Calculated properties

tetragonal PdAl6 in P4/mmm was studied in LDA+SOC, where its cell volume equals 114.5 Å³ and its number of atoms in the cell equals 7.
cubic cadmium(II) telluride in F-43m was studied in MACE-MPA-0 (machine-learned potential), where its conventional cell volume equals 294.5 Å³ and its number of atoms in the cell equals 8.